Task: estimate the PET-OMAD-S (machine-learned potential) result for orthorhombic Hf3ZrN2 in Amm2.
Answer: cell volume 182.9 Å³ and number of atoms in the cell 12

Task: estimate the PBEsol result for tetragonal Cr3CoSn2 in P4mm.
Answer: cell volume 85.60 Å³ and number of atoms in the cell 6

Q: What does PBEsol give for rhombohedral In3AlO6 in R3?
A: The cell volume (hexagonal axes, 30 atoms) is 347.0 Å³.

Q: What does LDA give for trigonal CuSbPCl in P3m1?
A: The cell volume (4 atoms) is 78.99 Å³ and the volume per atom is 19.75 Å³.

Task: estimate the PBEsol result for orthorhombic KLaZr2O6 in Pmm2.
Answer: cell volume 140.8 Å³ and number of atoms in the cell 10

Q: What does r2SCAN give for orthorhombic SrNi4Si in Pnma?
A: The cell volume (Z = 4) is 356.2 Å³.

Q: What does PBE give for fluorite CdF2 in Fm-3m?
A: The cell volume (12 atoms) is 165.6 Å³ and the volume per atom is 13.80 Å³.

Task: estimate the SevenNet-0 (machine-learned potential) result for hexagonal In2AlGaO6 in P-6m2.
Answer: cell volume 116.2 Å³ and number of formula units Z 1